Formula  Symmetry  Method  Result
MoZn  I4/mmm, tetragonal  PBEsol  unit-cell volume 233.1 Å³; number of formula units Z 8; volume per atom 14.57 Å³
MnPt7Si2  I4/mmm  SCAN  unit-cell volume (Z = 2) 295.7 Å³
YGaO3  R-3c, rhombohedral  MS0  unit-cell volume (hexagonal axes, Z = 6) 330.8 Å³
NiSe  P6_3mc, hexagonal  LDA  unit-cell volume (4 atoms) 68.46 Å³
Fe3Co4Ge2  P-3m1  r2SCAN  unit-cell volume (9 atoms) 104.2 Å³
PbZn3TeS3  Pm, monoclinic  r²SCAN50  unit-cell volume 193.5 Å³; number of formula units Z 1; volume per atom 24.19 Å³
C5H4I2OS2  C2/c, monoclinic  r²SCAN+D3(BJ)-ATM  unit-cell volume 913.5 Å³; number of formula units Z 4; volume per atom 16.31 Å³
Rh2GaBi  P4/nmm, tetragonal  r2SCAN  unit-cell volume 159.0 Å³; number of atoms in the cell 8